Crystal	Symmetry	Case	Functional	Remark	Result
a-Ge–Sb–Se (14 at.% Ge, 40 at.% Sb and 46 at.% Se)	-	-	r²SCAN with HSE06's shift	a learned potential made the glass	optical constant n at 1550 nm 3.884
C16H12K2O6	P21/c	self-localized hole	r²SCAN+rVV10	-	E_trap 0.71 eV; height of the level above the top of the valence band 1.79 eV; lattice distortion energy 1.08 eV
sylvanite AgAuTe4	-	-	r²SCAN + SOC	The undoped crystal's own electrons and holes change the coefficient by 10 μV/K or more up to 10²⁰ per cm³ at 300 K, up to 10²⁰ at 600 K and up to 10²⁰ at 900 K, and the second set's often at heavier doping and lower temperature too. Those values, of which some even have their sign reversed, hang on the overlap, and on giving electrons and holes the same relaxation time. r2SCAN can close a real gap. HSE06 gives these bands a gap of 0.05 eV	Seebeck coefficient α without doping (third most conductive axis, T = 300 K) 21 uV/K; Seebeck coefficient α without doping (third most conductive axis, T = 600 K) 20 uV/K; Seebeck coefficient α without doping (third most conductive axis, T = 900 K) 20 uV/K
YFeNi2Ge2	P-3m1	-	r2SCAN	-	volume 15.4 Å^3/atom